[EAM (force field)] FeCo2Ni (I-4m2): unit-cell volume = 89.55 Å³, number of formula units Z = 2
[AM05] RhNi2Ag (P3m1): cell volume V = 51.83 Å³, number of atoms in the cell = 4
[rev-vdW-DF2] tetragonal TlInTe2 (I4/mcm): unit cell volume = 527.0 Å³, number of atoms in the cell = 16
[SevenNet-l3i5 (machine-learned potential)] BaNiSnGe2 (I4mm): conventional cell volume = 227.5 Å³, number of formula units Z = 2